In$_{2}$GeSiO$_{7}$ in No. 8
functional: SevenNet-0+D3(BJ) (machine-learned potential)
cell volume: 279.4 Å³
number of atoms in the cell: 22

Si$_{3}$CO$_{8}$ in No. 5
functional: r2SCAN
volume of the conventional unit cell (Z = 2): 336.9 Å³

InS in Pnnm
functional: r2SCAN
unit cell volume: 198.7 Å³
number of atoms in the cell: 8

ordered W$_{0.5}$Mo$_{0.5}$O$_{3}$ in No. 4
functional: WC
cell volume V: 217.9 Å³
number of atoms in the cell: 16
volume per atom: 13.62 Å³

Y$_{2}$SbAs in No. 123
functional: r2SCAN
volume of the conventional unit cell: 109.5 Å³
number of formula units Z: 1
volume per atom: 27.38 Å³

LaNiAs in P63/mmc
functional: r2SCAN
volume of the unit cell (6 atoms): 123.0 Å³

Cs$_{2}$SrMgBr$_{6}$ in No. 164
functional: r2SCAN+rVV10
unit cell volume: 365.9 Å³
number of formula units Z: 1

NaCl-type ZnSe
functional: r2SCAN
volume of the unit cell: 150.2 Å³
number of atoms in the cell: 8

ScFeC2 in Amm2
functional: r2SCAN
remark: doubtful
conventional cell volume (Z = 2): 85.12 Å³
volume per atom: 10.64 Å³

HfNbSi$_{4}$C$_{6}$ in No. 8
functional: HSE06
conventional cell volume (24 atoms): 281.0 Å³
volume per atom: 11.71 Å³

Li$_{4}$MoO$_{5}$ in No. 2
functional: r2SCAN
cell volume V (Z = 2): 175.8 Å³

RuPdGaAl in No. 216
functional: PBEsol
unit cell volume (16 atoms): 217.1 Å³

Hf$_{3}$Rh$_{2}$IrGa$_{3}$ in No. 189
functional: r2SCAN
cell volume (Z = 1): 149.1 Å³
volume per atom: 16.57 Å³

PtGe$_{2}$Te$_{2}$I$_{2}$Br$_{2}$ in No. 164
functional: rev-vdW-DF2
volume of the conventional unit cell (Z = 1): 274.2 Å³

W2AlSi3 in P3112
functional: r2SCAN+rVV10
volume of the unit cell: 245.9 Å³
number of atoms in the cell: 18

Cd16InGe8Si8P31 in P1
functional: r2SCANh
cell volume V: 1407 Å³
number of atoms in the cell: 64

KAsSe$_{2}$ in No. 9
functional: r2SCAN+rVV10
volume of the conventional unit cell (32 atoms): 968.3 Å³

Na$_{3}$AgLi$_{2}$Sb$_{2}$ in No. 156
functional: r2SCAN+D3(BJ)
volume of the unit cell: 184.2 Å³
number of atoms in the cell: 8
volume per atom: 23.03 Å³

3C-SiC in No. 216
functional: PBEsol
volume of the unit cell: 82.66 Å³
number of atoms in the cell: 8

Ga$_{4}$N$_{3}$As in No. 156
functional: PBEsol
volume of the conventional unit cell: 109.9 Å³
number of formula units Z: 1
volume per atom: 13.74 Å³

ScS in No. 194
functional: r2SCAN
cell volume: 71.48 Å³
number of formula units Z: 2

AgMoO$_{2}$F$_{4}$ in No. 1
functional: r2SCAN+U
cell volume: 116.6 Å³
number of atoms in the cell: 8
volume per atom: 14.58 Å³

CuInZrSeS$_{2}$ in No. 63
functional: r2SCAN
cell volume (Z = 4): 536.2 Å³

Cu$_{2}$In$_{2}$HfSnO$_{8}$ in No. 44
functional: PBEsol
unit cell volume (Z = 2): 355.7 Å³

VWC in No. 31
functional: PBEsol
unit cell volume: 69.16 Å³
number of formula units Z: 2

Sr$_{3}$Ru$_{8}$O$_{18}$ in No. 12
functional: r2SCAN
unit-cell volume (58 atoms): 792.9 Å³
volume per atom: 13.67 Å³

Nb3Sb in Pm-3n
functional: r2SCAN
conventional cell volume: 147.0 Å³
number of formula units Z: 2

Ti8C3N4 in P4332
functional: r2SCAN+rVV10
conventional cell volume (60 atoms): 620.4 Å³

SnGeSe$_{4}$ in No. 10
functional: PBE+D3(BJ)
cell volume: 142.7 Å³
number of formula units Z: 1

CuZn2InS4 in Pmn21
functional: r2SCAN
volume of the unit cell (16 atoms): 326.1 Å³
volume per atom: 20.38 Å³

Ag$_{2}$AlBO$_{4}$ in No. 134
functional: r2SCAN
conventional cell volume (Z = 2): 184.5 Å³

CdGeP2 in R3m
functional: r2SCAN
cell volume (hexagonal axes): 278.0 Å³
number of formula units Z: 3
volume per atom: 23.17 Å³